compound	space group	system	functional	remark	result	observed
YFe	R-3m	-	r2SCAN+rVV10	-	formation energy per atom 0.16 eV per atom	-
Sc8CP3Te3	R-3m	-	r²SCAN	-	resistivity–mean free path product along the worst axis 53.3 ×10⁻¹⁶ Ω m²	-
monoclinic potassium chlorate(V)	-	-	r2SCAN+D4	-	formation energy per atom -0.85 eV per atom	formation enthalpy = -93.5 kcal/mol (monoclinic, 298 K)
amorphous S50Ge27Te23	-	-	r2SCAN+rVV10	a learned potential made the glass; its conductivities tend to be high	minimum thermal conductivity κ_min at 300 K from the Cahill model 0.28 W/(m·K); high-temperature limit of the Cahill-Pohl minimum thermal conductivity 0.28 W/(m·K); longitudinal acoustic velocity 2.36 km/s; transverse sound velocity 1.32 km/s	-
YMg4Zn2	Cmmm, No. 65	-	r²SCAN	-	⟨V_Bader⟩(Y) 18.5 Å^3; ⟨V_Bader⟩(Mg) 13.2 Å^3; ⟨V_Bader⟩(Zn) 36.4 Å^3	-
K2Cd2Ge2O7	P-31m, No. 162	-	r²SCAN	-	energy above the ground-state hull 0.0 meV/atom; E_coh per atom 4.17 eV per atom; volumetric mass density 5.10 g cm⁻³	-
ZrPdZn2	Pmmn, No. 59	-	r²SCAN	-	bulk modulus B 125 GPa	-
V2CrMn	P4/mmm, No. 123	-	r²SCAN	-	net magnetization 0.17 μ_B/atom	-
CrVTe4	C2/m	-	r2SCAN+rVV10	-	formation energy per atom -0.40 eV per atom	-
Hf3Se4Te2	C2/m, No. 12	biaxially strained by -1.5% in the (100) plane	rVV10	-	frequency of the lowest Γ-point optical mode (negative values denote imaginary frequencies) 48.26 cm^-1	-
InSn2Se4	I-42d	-	r2SCAN+rVV10	-	C11 73.4 GPa; C12 26.9 GPa; C13 20.3 GPa; C33 53.7 GPa; C44 10.3 GPa; C66 23.1 GPa	-
rhombohedral Zr3O(0001)/trigonal MgBr2(0001)	-	-	r2SCAN+rVV10	-	minimum distance across the interface d_min 3.26 angstrom; interface dipole Δ 1.23 eV	-
Hf3Ru4Al	Pmmm	-	r²SCAN	-	bulk modulus B 212 GPa	-
Zr3N2	R-3c	-	HSE06	-	calculated electronic band gap 0.00 eV	-
Sn2Si2CGe3	Amm2, No. 38	-	r²SCAN	-	longest Ge bond length in the first coordination shell 2.597 angstrom	-
Heusler Ni2TaAl	-	-	r²SCAN	-	⟨V_Bader⟩(Ni) 15.6 Å^3; ⟨V_Bader⟩(Ta) 13.8 Å^3; ⟨V_Bader⟩(Al) 7.2 Å^3	-